First-principles data

[r2SCAN+rVV10] monoclinic Cs₂TlInI₄ (P2/m, #10): b-axis electron effective mass = 0.37 m₀, electron mass parallel to the a-axis = 0.38 m₀, effective mass of electrons along the ab-plane normal = 1.1 m₀
[r2SCAN meta-GGA] triclinic RbPt(SO₄)₂ (P1̄, #2): electron mass parallel to the a-axis = 2.9 m₀